Computed values

CuAu₂Pt₃ [P3̄m1], -1.5% axial strain in the [11̄00] direction by r2SCAN => lowest Γ-point phonon frequency excluding acoustic modes (imaginary reported as negative) 25.72 cm⁻¹
face-centered cubic Pt by LDA => density of states within about 0.2 eV of the Fermi energy 1.721 states/eV per atom, Fermi-surface average of vF 4.475 10⁵ m/s
V₂Zn₄O₉ [P2₁] by r2SCAN (remark: signs depend on the cell's orientation) => electronic EO coefficient r61^el 0.07 pm/V, electronic EO coefficient r63^el -0.27 pm/V, electronic EO coefficient r22^el -0.03 pm/V, electronic EO coefficient r52^el -0.26 pm/V, electronic EO coefficient r12^el 0.07 pm/V, electronic EO coefficient r41^el -0.26 pm/V
CrVO4-type TiPO4 [Cmcm] by r2SCAN+U and HSE06 => max. polar LO freq. 1205 cm⁻¹
Sr3MgO [Pm-3m] by r2SCAN+rVV10 (remark: the crystal is unstable) => exothermicity of the reaction with Mg(s) 0.29 eV per Mg atom
Pt₃Rh₃Nb₂ [Pmmm] by r2SCAN => single-crystal elastic constant C44 159 GPa, single-crystal elastic constant C55 159 GPa, single-crystal elastic constant C66 157 GPa
SnUSe₃ [P2₁/m] by r2SCAN+rVV10 => electron effective mass 3.50 mₑ
ReP₃ [Pnma] by r2SCAN, averaged at 300 K, over all directions => average hole effective mass 0.56 mₑ